| crystal | method | remark | calculated electronic band gap of the insulating layer [eV] |
|---|---|---|---|
| Si0.8In0.2O1.16N0.5/4H-SiC insulator-semiconductor interface | dielectric-dependent PBE0 | a learned potential made the glass | 5.258 |
| Y0.6Nb0.4O1.9/gallium arsenide insulator-semiconductor interface | dielectric-dependent PBE0 | a learned potential made the glass; this method failed its lab check | 5.686 |